First-principles data

Within DFT (r2SCAN), K2RuW3O12 [R-3m] is found to have an absolute value of the spin moment μS at the Ru site (SOC included) of 1.11 μ_B. Fe3Te2Se [Cmm2] was studied in r²SCAN+rVV10, where its absolute value of the spin moment μS at the Fe site (SOC included) equals 3.04 μ_B. Ba4NpSe6 [R-3c] was studied in r²SCAN+rVV10, where its absolute value of the spin moment μS at the Np site (SOC included) equals 2.88 μ_B and its net spin moment with SOC equals 2.87 μB per formula unit. Within r²SCAN+rVV10, GdI3 [#12] is found to have an absolute value of the spin moment μS at the Gd site (SOC included) of 6.98 μ_B. Within r²SCAN+rVV10, K2AcNpTe4 [#10] is found to have an absolute value of the spin moment μS at the Np site (SOC included) of 3.74 μ_B. Within DFT (r2SCAN), Pd8Pt2Ag [#12] is found to have an absolute value of the spin moment μS at the Pd site (SOC included) of 0.21 μ_B, an absolute value of the spin moment μS at the Pt site (SOC included) of 0.25 μ_B and a net spin moment with SOC of 2.10 μB per formula unit. FeSn2V3(PO4)6 [#1] was studied in r²SCAN+U, where its absolute value of the spin moment μS at the Fe site (SOC included) equals 3.96 μ_B. NpMoO4(OH)2 [P-1] was studied in r²SCAN+U, where its absolute value of the spin moment μS at the Np site (SOC included) equals 1.65 μ_B, its absolute value of the spin moment μS at the Mo site (SOC included) equals 0.52 μ_B and its net spin moment with SOC equals 2.91 μB per formula unit. KPu3Br8 [#221] was studied in r²SCAN+rVV10, where its absolute value of the spin moment μS at the Pu site (SOC included) equals 5.26 μ_B and its net spin moment with SOC equals 16.61 μB per formula unit. scheelite-type UGeO4 was studied in r²SCAN+U, where its absolute value of the spin moment μS at the U site (SOC included) equals 1.59 μ_B. Within r²SCAN+U, MnIn2TeO8 [#65] is found to have an absolute value of the spin moment μS at the Mn site (SOC included) of 2.64 μ_B. double perovskite Sr2CoTeO6 was studied in r²SCAN+U, where its absolute value of the spin moment μS at the Co site (SOC included) equals 2.61 μ_B. Within r²SCAN+rVV10, Cr2Se2ICl [#25] is found to have an absolute value of the spin moment μS at the Cr site (SOC included) of 2.88 μ_B, an absolute value of the spin moment μS at the Se site (SOC included) of 0.15 μ_B and a net spin moment with SOC of 6.01 μB per formula unit. Sr3Fe2CmO8 [#38] was studied in r²SCAN+U, where its size of the spin moment μS per curium atom with spin-orbit interaction included equals 6.13 μ_B. YU3P4 [#65] was studied in DFT (r2SCAN), where its absolute value of the spin moment μS at the U site (SOC included) equals 2.05 μ_B and its net spin moment with SOC equals 7.29 μB per formula unit. PuBr2Cl6 [#15] was studied in r²SCAN+rVV10, where its absolute value of the spin moment μS at the Pu site (SOC included) equals 3.62 μ_B and its net spin moment with SOC equals 3.85 μB per formula unit. Na2BaNpF8 [#119] was studied in DFT (r2SCAN), where its absolute value of the spin moment μS at the Np site (SOC included) equals 2.53 μ_B and its net spin moment with SOC equals 2.88 μB per formula unit. NaNpH2Cl8 [#2] was studied in r²SCAN+rVV10, where its absolute value of the spin moment μS at the Np site (SOC included) equals 1.97 μ_B and its net spin moment with SOC equals 1.88 μB per formula unit. CoOs2F12 [P-1] was studied in r²SCAN+U+rVV10, where its absolute value of the spin moment μS at the Co site (SOC included) equals 2.63 μ_B and its absolute value of the spin moment μS at the Os site (SOC included) equals 1.27 μ_B. Within DFT (r2SCAN), HfTi2Fe4As4 [#6] is found to have an absolute value of the spin moment μS at the Ti site (SOC included) of 0.30 μ_B. Mn2NiIr [I-4m2] was studied in DFT (r2SCAN), where its absolute value of the spin moment μS at the Mn site (SOC included) equals 3.56 μ_B, its absolute value of the spin moment μS at the Ni site (SOC included) equals 0.29 μ_B and its absolute value of the spin moment μS at the Ir site (SOC included) equals 0.15 μ_B. Li2UPd5 [#139] was studied in DFT (r2SCAN), where its absolute value of the spin moment μS at the U site (SOC included) equals 1.72 μ_B. Within DFT (r2SCAN), PdPt2 [#139] is found to have an absolute value of the spin moment μS at the Pd site (SOC included) of 0.00 μ_B, an absolute value of the spin moment μS at the Pt site (SOC included) of 0.00 μ_B and a net spin moment with SOC of 0.00 μB per formula unit. NiRuPt6 [C2/m] was studied in DFT (r2SCAN), where its absolute value of the spin moment μS at the Ni site (SOC included) equals 1.02 μ_B, its absolute value of the spin moment μS at the Ru site (SOC included) equals 1.39 μ_B, its absolute value of the spin moment μS at the Pt site (SOC included) equals 0.24 μ_B and its net spin moment with SOC equals 3.75 μB per formula unit.